First-principles data

r2SCAN+rVV10 run on cubic cesium technetium bromide Cs2TcBr6 (Fm-3m) finished: energy above the hull (EAH) = 0.0 meV/atom, cohesive energy per atom = 3.27 eV per atom, crystallographic density Dx = 4.67 g cm⁻³
HSE06 + SOC run on monoclinic barium gallium tin phosphide Ba2GaSnP (P2_1/m) finished: intrinsic conductivity per unit relaxation time (σ/τ) at T = 300 K = 0.027 ×10¹⁸ per Ω m s, intrinsic conductivity per unit relaxation time (σ/τ) at T = 600 K = 0.75 ×10¹⁸ per Ω m s, intrinsic conductivity per unit relaxation time (σ/τ) at T = 900 K = 2.7 ×10¹⁸ per Ω m s
HSE06 hybrid DFT run on m-hafnia, hydrogen-barium pair (H_i–Ba_Hf) finished: (-3/-1) CTL above the VBM = 4.35 eV, (-3/-1) CTL below the CBM = 1.34 eV
r2SCAN+rVV10 run on trigonal CsLaFeZr6Cl18 (P-31c) finished: average Bader volume of Cs = 41.7 Å3, average Bader volume of La = 21.3 Å3, average Bader volume of Fe = 20.7 Å3, average Bader volume of Zr = 13.2 Å3, average Bader volume of Cl = 30.7 Å3
r2SCAN meta-GGA run on hexagonal calcium nickel silver boride CaNi3AgB (P6/mmm) finished: temperature coefficient of resistivity at 300 K = 0.40 % per K, resistivity ρ at T = 77 K = 1.5 μΩ·cm, resistivity of a 8 nm nanowire along the most favorable of the three axes at 300 K = 13 μΩ·cm, current-weighted electron mean free path at 300 K = 16 nm, Drude lifetime τD at T = 300 K = 28 fs, electronic thermal conductivity κe at 300 K estimated using the Wiedemann-Franz law = 63 W/m·K
HSE06 hybrid DFT run on orthorhombic dimolybdenum carbide (Pnnm) (remark: doubtful: the average over energy may be far from the value at the Fermi level itself, and can even change the other way) finished: density of states within about 0.4 eV of the Fermi energy = 0.476 states/eV per atom
r2SCAN+rVV10 run on orthorhombic potassium zinc telluride K2ZnTe2 (Ibam), temp. 300 K finished: ω at 50% κph accumulation (100 nm grains) = 32 cm⁻¹, ω at 90% κph accumulation (100 nm grains) = 86 cm⁻¹
r2SCAN meta-GGA run on MnNiRhPt (Pmmm) finished: C44 = 127 GPa, C55 = 127 GPa, C66 = 140 GPa
r2SCAN + SOC run on monoclinic C2H6BaN8O4 (C2/c), electrons in the conduction band finished: (S²σ/τ)_max at T = 300 K = 9.4 ×10¹⁰ W/(m K² s), (S²σ/τ)_max at T = 600 K = 12 ×10¹⁰ W/(m K² s), (S²σ/τ)_max at T = 900 K = 12 ×10¹⁰ W/(m K² s)
LDA (VWN) run on hexagonal gallium arsenide (P6_3/mmc) finished: density of states within about 0.2 eV of the Fermi energy = 0.439 states/eV per atom, mean magnitude of the group velocity on the Fermi surface = 8.393 10⁵ m/s
evGW0 run on Ga5As3Se3 (Pmm2) finished: calculated electronic band gap = 1.80 eV [observed: Ga2.5As1.5Se1.5 (alloy, sphalerite, F-43m): band gap = 1.6 eV (conductivity and Hall vs temperature)]
r2SCAN meta-GGA run on orthorhombic Y-Ni-Pd-Al compound Y2NiPdAl4 (Amm2) finished: nearest-neighbour Ni–Al distance = 2.44 Å, nearest-neighbour Pd–Al distance = 2.54 Å, nearest-neighbour Y–Ni distance = 2.84 Å, nearest-neighbour Y–Pd distance = 2.87 Å